Sc$_{15}$In$_{16}$GaO$_{48}$ (space group R3) by r²SCANh => net moment 0.00 μB/formula unit
MgB$_2$O$_4$ (space group P2$_1$) by DFT (r2SCAN) => total magnetic moment 0.00 μB per formula unit